Simulation summary

tetragonal ordered Mg0.2Cd0.8Te (#119) / r2SCAN with spin–orbit coupling / undoped conductivity over relaxation time (a, 900 K) 0.0019 ×10¹⁸ per Ω m s / undoped conductivity over relaxation time (c, 900 K) 0.0016 ×10¹⁸ per Ω m s
rhombohedral Ga1 O6 Rh1 Zn3 (#160) / r2SCAN with spin–orbit coupling (remark: The undoped crystal's own electrons and holes change the coefficient by 10 μV/K or more up to 10¹⁸ per cm³ at 600 K and up to 10¹⁹ at 900 K, and the second set's often at heavier doping and lower temperature too. Those values, of which some even have their sign reversed, hang on the gap, and on giving electrons and holes the same relaxation time. r2SCAN usually makes a gap too narrow. HSE06 gives these bands a gap of 2.30 eV; The holes are so heavy that they may hop rather than move in bands, which the calculation assumes) / undoped conductivity over relaxation time (a, 600 K) 0.0030 ×10¹⁸ per Ω m s / undoped conductivity over relaxation time (a, 900 K) 0.073 ×10¹⁸ per Ω m s / undoped conductivity over relaxation time (c, 600 K) 0.0019 ×10¹⁸ per Ω m s / undoped conductivity over relaxation time (c, 900 K) 0.039 ×10¹⁸ per Ω m s
LaAsS (Pnma) / r2SCAN with spin–orbit coupling (remark: The undoped crystal's own electrons and holes change the coefficient by 10 μV/K or more up to 10¹⁸ per cm³ at 300 K, up to 10¹⁹ at 600 K and up to 10²⁰ at 900 K, and the second set's often at heavier doping and lower temperature too. Those values, of which some even have their sign reversed, hang on the gap, and on giving electrons and holes the same relaxation time. r2SCAN usually makes a gap too narrow. HSE06 gives these bands a gap of 0.10 eV) / undoped conductivity over relaxation time (300 K) 1.2 ×10¹⁸ per Ω m s / undoped conductivity over relaxation time (600 K) 5.2 ×10¹⁸ per Ω m s / undoped conductivity over relaxation time (900 K) 9.9 ×10¹⁸ per Ω m s
rock-salt lead selenide / r2SCAN with spin–orbit coupling (remark: The undoped crystal's own electrons and holes change the coefficient by 10 μV/K or more up to 10¹⁸ per cm³ at 300 K, up to 10¹⁹ at 600 K and up to 10²⁰ at 900 K, and the second set's often at heavier doping and lower temperature too. Those values hang on the gap, and on giving electrons and holes the same relaxation time. r2SCAN usually makes a gap too narrow. HSE06 gives these bands a gap of 0.14 eV) / undoped conductivity over relaxation time (300 K) 0.30 ×10¹⁸ per Ω m s / undoped conductivity over relaxation time (600 K) 1.4 ×10¹⁸ per Ω m s / undoped conductivity over relaxation time (900 K) 3.6 ×10¹⁸ per Ω m s
orthorhombic Ag1 Ba1 La1 S1 Te2 (#63) / r2SCAN with spin–orbit coupling / undoped conductivity over relaxation time (600 K) 4e-05 ×10¹⁸ per Ω m s / undoped conductivity over relaxation time (900 K) 0.0036 ×10¹⁸ per Ω m s
hexagonal Cu1 Pb1 Y1 (#186) / HSE06 with spin–orbit coupling / undoped conductivity over relaxation time (300 K) 76 ×10¹⁸ per Ω m s / undoped conductivity over relaxation time (600 K) 76 ×10¹⁸ per Ω m s / undoped conductivity over relaxation time (900 K) 77 ×10¹⁸ per Ω m s
tetragonal Ga1 P1 Pt5 (#123) / HSE06 with spin–orbit coupling / undoped conductivity over relaxation time (a, 300 K) 140 ×10¹⁸ per Ω m s / undoped conductivity over relaxation time (a, 600 K) 150 ×10¹⁸ per Ω m s / undoped conductivity over relaxation time (a, 900 K) 150 ×10¹⁸ per Ω m s / undoped conductivity over relaxation time (c, 300 K) 230 ×10¹⁸ per Ω m s / undoped conductivity over relaxation time (c, 600 K) 230 ×10¹⁸ per Ω m s / undoped conductivity over relaxation time (c, 900 K) 230 ×10¹⁸ per Ω m s
rhombohedral Bi6 Ge1 Te10 (#166) / HSE06 with spin–orbit coupling / undoped conductivity over relaxation time (a, 300 K) 0.57 ×10¹⁸ per Ω m s / undoped conductivity over relaxation time (a, 600 K) 2.5 ×10¹⁸ per Ω m s / undoped conductivity over relaxation time (a, 900 K) 5.7 ×10¹⁸ per Ω m s
tetragonal Te2 Y1 (#129) / r2SCAN with spin–orbit coupling (remark: The undoped crystal's own electrons and holes change the coefficient by 10 μV/K or more up to 10²⁰ per cm³ at 300 K, up to 10²¹ at 600 K and up to 10²¹ at 900 K, and the second set's often at heavier doping and lower temperature too. Those values hang on the overlap, and on giving electrons and holes the same relaxation time. r2SCAN can close a real gap) / undoped conductivity over relaxation time (a, 300 K) 690 ×10¹⁸ per Ω m s / undoped conductivity over relaxation time (a, 600 K) 680 ×10¹⁸ per Ω m s / undoped conductivity over relaxation time (a, 900 K) 680 ×10¹⁸ per Ω m s
orthorhombic silicon monosulfide (SiS) (#36) / HSE06 with spin–orbit coupling / undoped conductivity over relaxation time (a, 600 K) 0.00077 ×10¹⁸ per Ω m s / undoped conductivity over relaxation time (a, 900 K) 0.021 ×10¹⁸ per Ω m s / undoped conductivity over relaxation time (b, 600 K) 0.00049 ×10¹⁸ per Ω m s / undoped conductivity over relaxation time (b, 900 K) 0.012 ×10¹⁸ per Ω m s / undoped conductivity over relaxation time (c, 600 K) 0.0044 ×10¹⁸ per Ω m s / undoped conductivity over relaxation time (c, 900 K) 0.12 ×10¹⁸ per Ω m s
tetragonal Ag3 O4 Sb1 (#91) / r2SCAN with spin–orbit coupling (remark: The undoped crystal's own electrons and holes change the coefficient by 10 μV/K or more up to 10¹⁹ per cm³ at 300 K, up to 10²⁰ at 600 K and up to 10²¹ at 900 K, and the second set's often at heavier doping and lower temperature too. Those values, of which some even have their sign reversed, hang on the gap, and on giving electrons and holes the same relaxation time. r2SCAN usually makes a gap too narrow. HSE06 gives these bands a gap of 1.04 eV) / undoped conductivity over relaxation time (a, 300 K) 0.028 ×10¹⁸ per Ω m s / undoped conductivity over relaxation time (a, 600 K) 0.76 ×10¹⁸ per Ω m s / undoped conductivity over relaxation time (a, 900 K) 2.7 ×10¹⁸ per Ω m s / undoped conductivity over relaxation time (c, 300 K) 0.035 ×10¹⁸ per Ω m s / undoped conductivity over relaxation time (c, 600 K) 0.90 ×10¹⁸ per Ω m s / undoped conductivity over relaxation time (c, 900 K) 3.0 ×10¹⁸ per Ω m s
rhombohedral bismuth triiodide / HSE06 with spin–orbit coupling / undoped conductivity over relaxation time (a, 900 K) 0.00022 ×10¹⁸ per Ω m s / undoped conductivity over relaxation time (c, 900 K) 7.3e-05 ×10¹⁸ per Ω m s